## ZnHgSe2 [Cm, no. 8]
SCAN results
remark: doubtful: it includes the strain energy of another functional's geometry
enthalpy of mixing ΔH_mix from the P63mc end members ZnSe and HgSe: 22.22 meV per atom